r2SCAN+rVV10 predicts that Mn<sub>6</sub>Al<sub>6</sub>Si<sub>5</sub> in I4/mmm has a ρ<sub>calc</sub> of 5.13 g/cc, a formation energy with respect to competing phases of 45 meV atom⁻¹, a cohesive energy E<sub>c</sub> of 4.26 eV/atom and a density of states at the Fermi level of 0.12 per eV per atom.

r²SCAN predicts that Sm<sub>2</sub>Zn<sub>17</sub> in P6<sub>3</sub>/mmc has an average Bader charge of Sm of 1.45 e and an average Bader charge of Zn of -0.17 e.

HSE06 + SOC gives 2H-copper indium oxide a n<sub>i</sub> at 900 K of 6.7e+15 per cm³.

GGA-PBEsol predicts that TiRh<sub>4</sub>Zn<sub>2</sub>Ga in P4/mmm has a V/N of 13.4 Å³ per atom.

r²SCAN gives indium(III) sulfide (In<sub>2</sub>S<sub>3</sub>) in P2<sub>1</sub>/m a stiffness matrix element C<sub>46</sub> of -6.6 GPa.

r²SCAN predicts that Hf<sub>5</sub>Au<sub>3</sub> in P4/mmm has a log-log slope of magnetic moment versus volume of 0.71 and a bulk modulus of 145 GPa.

r2SCAN+rVV10 predicts that Sn<sub>3</sub>Ta<sub>2</sub>SSe<sub>9</sub> in P3m1 has a V/N of 24.4 Å³ per atom.

r2SCAN+rVV10 predicts that K<sub>3</sub>La<sub>3</sub>ZrSe<sub>8</sub> in R-3m has a 3p-projected electron count per K site in the occupied bands of 6.0, an occupied K 3p band center relative to the valence band maximum of -12.88 eV, a 5d-projected electron count per La site in the occupied bands of 1.7, a 4f-projected electron count per La site in the occupied bands of 0.2, an occupied La 4f band center relative to the valence band maximum of -0.75 eV and a 4d-projected electron count per Zr site in the occupied bands of 2.5.

r2SCAN+rVV10 shifted to the HSE06 gap predicts that NdYI<sub>6</sub> in C2 has a RI (long-wavelength limit) of 2.08, an optical dielectric constant of 4.32, a 589 nm refractive index of 2.18, a long-wavelength refractive-index anisotropy of 0.033, a birefringence at a wavelength of 589 nm of 0.044 and an Abbe number (ν<sub>d</sub>) of 15.

GGA-PBEsol predicts that LaRhPdSbAs in P4/nmm (-4.5% biaxial strain in the (001) plane, other dimensions held) has an energy difference ΔE with respect to the unstrained lattice of 83.05 meV atom⁻¹ and a mean in-plane stress (negative in compression) of -15.89 GPa.

PET-OMat-S (machine-learned potential) gives ordered Hf<sub>2</sub>AuAl<sub>0.5</sub>In<sub>0.5</sub> in P4/nmm (2/2 SL) a V/N of 19.6 Å³ per atom.

r2SCAN+rVV10 with HSE06 band edges predicts that substitutional As on the Ge site in Cs<sub>2</sub>RbGe<sub>2</sub>Br<sub>7</sub> in C2/m has a number of unpaired electrons in the +1 charge state of 0.00, a number of unpaired electrons in the 0 charge state of 1 and a number of unpaired electrons in the -1 charge state of 0.00.